DFT results

compound & space group & system & functional & paramagnetic Curie temperature θp by energy-mapping analysis with HSE06 [K] \\
\hline
F23LiOV6 & #8 & transition: Curie & HSE06 fit to orders & -149 \\